DFT results

When a gadolinium dopant on a calcium site (Gd_Ca) in orthorhombic CaSc₂O₄ (calcium scandium oxide) [Cmcm, no. 63] is calculated with r²SCAN with HSE06 band edges (remark: further charges may be stable; Its formation energy is below zero at every Fermi level, so either the crystal takes up this defect in bulk, or a competing phase that would limit it isn't listed, or that is only the error of Gd's chemical potential), the number of unpaired non-4f electrons (q = +1) is 0.00 and the number of unpaired non-4f electrons (q = 0) is 1.
We ran DFT-r2SCAN on Zr6Pb2O [P4/mnc] and found that its DOS at the Fermi level (SOC included) is 0.56 per eV per atom.